Computed values

formula  symmetry  method  result
Y5Ni2In  I4/mcm  r2SCAN meta-GGA  quadrupole coupling size (In) 125 MHz; highest NQR line (In) 20.9 MHz
K2MnH5  P4/mmm  r2SCAN meta-GGA  quadrupole coupling size (Mn) 0.847 MHz; highest NQR line (Mn) 0.254 MHz
SrLaIr  P21/m  r2SCAN meta-GGA  quadrupole coupling size (La) 18.3 MHz; highest NQR line (La) 3.91 MHz
NaV(NH3)O3  P63  r2SCAN meta-GGA  quadrupole coupling size (H) 0.201 MHz; highest NQR line (H) 0.154 MHz
Ba3CaRu2O9  P-3m1  r2SCAN meta-GGA  quadrupole coupling size (Ru) 9.09 MHz; highest NQR line (Ru) 2.73 MHz
C30H28Cl2N4O2Pt  P-1  r2SCAN+rVV10  quadrupole coupling size (Cl) 43.0 MHz; highest NQR line (Cl) 21.5 MHz
Ni2IrSb  P4/mmm  r2SCAN meta-GGA  quadrupole coupling size (Sb) 56.3 MHz; highest NQR line (Sb) 16.9 MHz
CsAl(NH2)4  P4/n  r2SCAN+rVV10  quadrupole coupling size (Al) 3.14 MHz; highest NQR line (Al) 0.943 MHz; field gradient Vzz (N) -6.97 ×10²¹ V/m²; field gradient's asymmetry (N) 0.74; quadrupole coupling size (N) 3.45 MHz; highest NQR line (N) 3.22 MHz
KBi(IO3)3(OH)  P-1  r2SCAN meta-GGA  quadrupole coupling size (Bi) 489 MHz; highest NQR line (Bi) 81.5 MHz; field gradient Vzz (H) 4.32 ×10²¹ V/m²; field gradient's asymmetry (H) 0.04; quadrupole coupling size (H) 0.299 MHz; highest NQR line (H) 0.227 MHz
CsNaBa2Cl6  R3  r2SCAN+rVV10  quadrupole coupling size (Na) 0.048 MHz; highest NQR line (Na) 0.024 MHz
Co2Pd2Pt  Immm  r2SCAN meta-GGA  quadrupole coupling size (Pd) 30.0 MHz; highest NQR line (Pd) 8.44 MHz
SrNiPdSb2  P4/nmm  r2SCAN meta-GGA  quadrupole coupling size (Ni) 3.78 MHz; highest NQR line (Ni) 1.89 MHz; field gradient Vzz (Pd) -2.75 ×10²¹ V/m²; field gradient's asymmetry (Pd) 0.00; quadrupole coupling size (Pd) 43.9 MHz; highest NQR line (Pd) 13.2 MHz
SrV2(PO4)2·2H2O  C2/m  r2SCAN+U  quadrupole coupling size (V) 1.99 MHz; highest NQR line (V) 0.393 MHz; field gradient Vzz (P) 1.37 ×10²¹ V/m²; field gradient's asymmetry (P) 0.85
La4MgZn2  R-3m  r2SCAN meta-GGA  quadrupole coupling size (Zn) 2.24 MHz; highest NQR line (Zn) 0.671 MHz
CuNiP2O7  C2  r2SCAN+U  quadrupole coupling size (Ni) 30.0 MHz; highest NQR line (Ni) 15.0 MHz; field gradient Vzz (P) 6.05 ×10²¹ V/m²; field gradient's asymmetry (P) 0.21
Ba(NH3)2Se2  P-1  r2SCAN+rVV10  quadrupole coupling size (N) 3.65 MHz; highest NQR line (N) 2.74 MHz; field gradient Vzz (Se) 59.1 ×10²¹ V/m²; field gradient's asymmetry (Se) 0.00
MnZn6  Fm-3m  r2SCAN meta-GGA  quadrupole coupling size (Zn) 21.3 MHz; highest NQR line (Zn) 6.27 MHz
CuSb  P63/mmc  r2SCAN meta-GGA  quadrupole coupling size (Sb) 101 MHz; highest NQR line (Sb) 30.2 MHz
CaO2  C2/c  r2SCAN meta-GGA  quadrupole coupling size (O) 18.5 MHz; highest NQR line (O) 5.53 MHz
Ca2ScHfAs4  P2/m  r2SCAN meta-GGA  quadrupole coupling size (Hf) 253 MHz; highest NQR line (Hf) 50.1 MHz
NaLa2InS5  Cmc21  r2SCAN meta-GGA  quadrupole coupling size (In) 180 MHz; highest NQR line (In) 29.7 MHz
Au2B2Se3S  C2  r2SCAN meta-GGA  quadrupole coupling size (S) 22.3 MHz; highest NQR line (S) 11.4 MHz
K2Pt(CN)4I2  P21/c  r2SCAN meta-GGA  quadrupole coupling size (I) 1705 MHz; highest NQR line (I) 510 MHz
NbPd14Sb  P4/mmm  r2SCAN meta-GGA  quadrupole coupling size (Sb) 62.9 MHz; highest NQR line (Sb) 18.9 MHz